r2SCAN gives Y5Pb3 (P63/mcm) a volume of the conventional unit cell (16 atoms) of 470.7 Å³. PBE+D3 predicts that Ga3AlO6 (R3, No. 146) has a volume of the conventional unit cell (hexagonal axes) of 290.3 Å³, a number of formula units Z of 3 and a volume per atom of 9.676 Å³. SevenNet-l3i5 (machine-learned potential) gives LiRb2TeF (P4/mmm, No. 123) a volume of the conventional unit cell of 148.4 Å³, a number of formula units Z of 1 and a volume per atom of 29.69 Å³. PBEsol predicts that SrPbMgMoO6 (I-4, No. 82) has a volume of the conventional unit cell of 246.4 Å³ and a number of formula units Z of 2.